- Bi₂S₃ (space group Pnma, No. 62): AMSET (on HSE06's bands) mobility of electrons in the photodiode 33.2 cm²/(V s), mobility of holes in the photodiode 7.4 cm²/(V s)
- BeIrSbSe₂ (space group Pca2₁, No. 29), wavelength: 430, thickness: 500, diameter: 20, bias: 1.2, gap: HSE06, bands: semilocal: AMSET (on r2SCAN's bands) mobility of electrons in the photodiode 162.9 cm²/(V s), mobility of holes in the photodiode 36.6 cm²/(V s)